Zn2GdGe2 in I4/mmm / PET-OMat-S (machine-learned potential) / ΔE_f: -0.38 eV per atom
Be2Zn4Se2TeS3 in Cm / HSE06 / ΔE_f: -0.85 eV per atom
TaNiCo4 in F-43m / mBEEF (remark: doubtful) / ΔE_f: -0.08 eV per atom
Ga4Co4Y3 in I-43m / r2SCAN / ΔE_f: -0.41 eV per atom